At the G0W0@r²SCAN level, Y6C2N (C2/m) shows a lifetime of electrons at 2 eV by G0W0 of 2.39 fs, an inelastic mean free path of electrons at 2 eV by G0W0 of 1.0 nm, an inelastic mean free path of electrons at 5 eV by G0W0 of 0.4 nm, a lifetime of holes at 2 eV by G0W0 of 4.4 fs and an inelastic mean free path of holes at 2 eV by G0W0 of 0.6 nm. According to G0W0@r²SCAN, Ti3O (P-31c) has a lifetime of electrons at 2 eV by G0W0 of 4.6 fs, an inelastic mean free path of electrons at 2 eV by G0W0 of 0.7 nm, an inelastic mean free path of electrons at 5 eV by G0W0 of 0.4 nm, a lifetime of holes at 2 eV by G0W0 of 3.7 fs and an inelastic mean free path of holes at 2 eV by G0W0 of 0.6 nm. According to G0W0@r²SCAN, GaRhSc2 (P4/mmm) has a lifetime of electrons at 2 eV by G0W0 of 6.4 fs, an inelastic mean free path of electrons at 2 eV by G0W0 of 1.52 nm, an inelastic mean free path of electrons at 5 eV by G0W0 of 0.5 nm, a lifetime of holes at 2 eV by G0W0 of 7.0 fs and an inelastic mean free path of holes at 2 eV by G0W0 of 2.9 nm. According to G0W0@r²SCAN, ZnCu4Ni3 (C2/m) has a lifetime of electrons at 2 eV by G0W0 of 6.9 fs, an inelastic mean free path of electrons at 2 eV by G0W0 of 7.9 nm, an inelastic mean free path of electrons at 5 eV by G0W0 of 1.8 nm, a lifetime of holes at 2 eV by G0W0 of 2.8 fs and an inelastic mean free path of holes at 2 eV by G0W0 of 0.3 nm. At the G0W0@r²SCAN level, In4Te3 (tetraindium tritelluride) (R-3m) (start: r²SCAN) shows a lifetime of electrons at 2 eV by G0W0 of 12.3 fs, an inelastic mean free path of electrons at 2 eV by G0W0 of 8.8 nm, a lifetime of holes at 2 eV by G0W0 of 10.1 fs, an inelastic mean free path of holes at 2 eV by G0W0 of 5.9 nm and an inelastic mean free path of electrons at 5 eV by G0W0 of 2.4 nm. At the G0W0@r²SCAN level, Mg2SnN (P63/mmc) shows a lifetime of electrons at 2 eV by G0W0 of 7.1 fs, an inelastic mean free path of electrons at 2 eV by G0W0 of 11.7 nm, an inelastic mean free path of electrons at 5 eV by G0W0 of 2.0 nm, a lifetime of holes at 2 eV by G0W0 of 4.9 fs and an inelastic mean free path of holes at 2 eV by G0W0 of 2.7 nm. At the G0W0@r²SCAN level, MgAu2 (Pnma) (start: r²SCAN) shows a lifetime of electrons at 2 eV by G0W0 of 13.0 fs, an inelastic mean free path of electrons at 2 eV by G0W0 of 13.3 nm, a lifetime of holes at 2 eV by G0W0 of 12.1 fs, an inelastic mean free path of holes at 2 eV by G0W0 of 9.0 nm and an inelastic mean free path of electrons at 5 eV by G0W0 of 3.3 nm.